Computed values

r²SCAN+rVV10 predicts that the 121Sb Mössbauer spectrum of TlCuSbSe3 in P21/m has an isomer shift against InSb (Sb) of -5.75 mm/s, a quadrupole coupling (Sb) of -0.33 mm/s, a field gradient Vzz (Sb) of 0.76 ×10²¹ V/m² and a field gradient's asymmetry (Sb) of 0.53. r²SCAN gives the 121Sb Mössbauer spectrum of MnCoRhSb in F-43m an isomer shift against InSb (Sb) of 3.52 mm/s and a quadrupole coupling (Sb) of 0.00 mm/s. r²SCAN+rVV10 predicts that the 121Sb Mössbauer resonance in SbScTe in Pnma has an isomer shift against InSb (Sb) of -1.33 mm/s, a quadrupole coupling (Sb) of 15.17 mm/s, a field gradient Vzz (Sb) of -34.6 ×10²¹ V/m² and a field gradient's asymmetry (Sb) of 0.02. r²SCAN gives the 121Sb Mössbauer spectrum of BiCrSbO6 in P42nm an isomer shift against InSb (Sb) of 7.67 mm/s, a quadrupole coupling (Sb) of 2.67 mm/s, a field gradient Vzz (Sb) of -6.10 ×10²¹ V/m² and a field gradient's asymmetry (Sb) of 0.02. r²SCAN+rVV10 gives the 121Sb Mössbauer resonance in AsOSbSr4 in I4mm an isomer shift against InSb (Sb) of 1.67 mm/s, a quadrupole coupling (Sb) of 1.49 mm/s, a field gradient Vzz (Sb) of -3.40 ×10²¹ V/m² and a field gradient's asymmetry (Sb) of 0.00. r²SCAN predicts that the 121Sb Mössbauer resonance in Ni21P6Sb2 in Fm-3m has an isomer shift against InSb (Sb) of 0.67 mm/s and a quadrupole coupling (Sb) of 0.00 mm/s. r²SCAN gives the 121Sb Mössbauer resonance in AuPd9Sb2 in P4/mmm an isomer shift against InSb (Sb) of 0.65 mm/s, a quadrupole coupling (Sb) of 1.18 mm/s, a field gradient Vzz (Sb) of -2.69 ×10²¹ V/m² and a field gradient's asymmetry (Sb) of 0.00. r²SCAN gives the 121Sb Mössbauer resonance in Cu2S4SbZn in I-42m an isomer shift against InSb (Sb) of -5.61 mm/s, a quadrupole coupling (Sb) of -1.41 mm/s, a field gradient Vzz (Sb) of 3.21 ×10²¹ V/m² and a field gradient's asymmetry (Sb) of 0.00. r²SCAN gives the 121Sb Mössbauer resonance in RhSbTe in P21/c an isomer shift against InSb (Sb) of -0.24 mm/s, a quadrupole coupling (Sb) of -13.16 mm/s, a field gradient Vzz (Sb) of 30.0 ×10²¹ V/m² and a field gradient's asymmetry (Sb) of 0.06. r²SCAN predicts that the 121Sb Mössbauer resonance in CaCu4Sb2 in R-3m has an isomer shift against InSb (Sb) of 1.60 mm/s, a quadrupole coupling (Sb) of -0.80 mm/s, a field gradient Vzz (Sb) of 1.82 ×10²¹ V/m² and a field gradient's asymmetry (Sb) of 0.00. r²SCAN predicts that the 121Sb Mössbauer resonance in Au2SbY5 in I4/mcm has an isomer shift against InSb (Sb) of 1.69 mm/s, a quadrupole coupling (Sb) of 2.12 mm/s, a field gradient Vzz (Sb) of -4.84 ×10²¹ V/m² and a field gradient's asymmetry (Sb) of 0.00. r²SCAN gives the 121Sb Mössbauer resonance in AgSbYb in Pnma an isomer shift against InSb (Sb) of 1.56 mm/s, a quadrupole coupling (Sb) of -7.38 mm/s, a field gradient Vzz (Sb) of 16.8 ×10²¹ V/m² and a field gradient's asymmetry (Sb) of 0.56. r²SCAN+rVV10 predicts that the 121Sb Mössbauer spectrum of CsBaSbSe4 in P21/m has an isomer shift against InSb (Sb) of 1.87 mm/s, a quadrupole coupling (Sb) of -1.22 mm/s, a field gradient Vzz (Sb) of 2.77 ×10²¹ V/m² and a field gradient's asymmetry (Sb) of 0.42. r²SCAN predicts that the 121Sb Mössbauer resonance in GeNi5Sb in P4/mmm has an isomer shift against InSb (Sb) of 2.20 mm/s, a quadrupole coupling (Sb) of 3.03 mm/s, a field gradient Vzz (Sb) of -6.91 ×10²¹ V/m² and a field gradient's asymmetry (Sb) of 0.00. r²SCAN+rVV10 gives the 121Sb Mössbauer resonance in Ca2SbZn in Amm2 an isomer shift against InSb (Sb) of 1.38 mm/s, a quadrupole coupling (Sb) of 4.33 mm/s, a field gradient Vzz (Sb) of -9.88 ×10²¹ V/m² and a field gradient's asymmetry (Sb) of 0.13. r²SCAN predicts that the 121Sb Mössbauer resonance in Nb8Ni2PdSb4 in I-42m has an isomer shift against InSb (Sb) of 2.27 mm/s, a quadrupole coupling (Sb) of 1.70 mm/s, a field gradient Vzz (Sb) of -3.88 ×10²¹ V/m² and a field gradient's asymmetry (Sb) of 0.36. r²SCAN gives the 121Sb Mössbauer resonance in Eu2O7RhSb in Imma an isomer shift against InSb (Sb) of 7.44 mm/s, a quadrupole coupling (Sb) of -4.42 mm/s, a field gradient Vzz (Sb) of 10.1 ×10²¹ V/m² and a field gradient's asymmetry (Sb) of 0.36. r²SCAN gives the 121Sb Mössbauer resonance in AuOSbSc4 in Cmcm an isomer shift against InSb (Sb) of 1.84 mm/s, a quadrupole coupling (Sb) of 2.04 mm/s, a field gradient Vzz (Sb) of -4.65 ×10²¹ V/m² and a field gradient's asymmetry (Sb) of 0.19. r²SCAN predicts that the 121Sb Mössbauer resonance in CoNiSb in P4/nmm has an isomer shift against InSb (Sb) of 1.28 mm/s, a quadrupole coupling (Sb) of 3.50 mm/s, a field gradient Vzz (Sb) of -7.97 ×10²¹ V/m² and a field gradient's asymmetry (Sb) of 0.42. r²SCAN gives the 121Sb Mössbauer resonance in MoNb5Sb2 in P-4m2 an isomer shift against InSb (Sb) of 3.40 mm/s, a quadrupole coupling (Sb) of -1.06 mm/s, a field gradient Vzz (Sb) of 2.42 ×10²¹ V/m² and a field gradient's asymmetry (Sb) of 0.58.